DFT results

LDA gives CoNiPd$_{2}$ in #187 (remark: another spin order may be lower) a net magnetic moment of 3.23 μB/formula unit. r2SCAN+rVV10 predicts that Ta14Re2PdSe2 in I4/mmm has a total magnetic moment of 0.00 μB per formula unit. r2SCAN predicts that AlB2-type scandium diboride has a magnetic moment of 0.00 μB per formula unit. r2SCAN predicts that ScTh$_{2}$PS$_{4}$ in #55 has a magnetic moment of 0.00 μB per formula unit. r2SCAN gives EuPdGa$_{3}$ in #63 a magnetic moment of 0.00 μB per formula unit. r2SCAN gives bismuth orthoborate in #33 a magnetic moment per formula unit of 0.00 μB. r2SCAN predicts that RbZnAlP$_{2}$ in #66 has a net moment m per formula unit of 0.00 Bohr magnetons. r2SCAN predicts that YMnGe in #129 has a total spin moment per formula unit of 0.00 μB. r2SCAN gives FeNiIr in Imm2 a total magnetic moment of 0.00 μB/formula unit. LDA predicts that Co$_{2}$Cu$_{2}$Al in #139 (remark: another spin order may be lower) has a total magnetic moment of 1.04 μB per formula unit. BEEF-vdW predicts that Y$_{3}$TiO in #221 (remark: doubtful: the run may have ended in a false, metastable or unconverged electronic or spin state) has a total spin moment of 0.00 μB/formula unit. HSE12 gives CuV$_{2}$Te$_{4}$ in #12 a net magnetic moment of 3.68 μB/formula unit.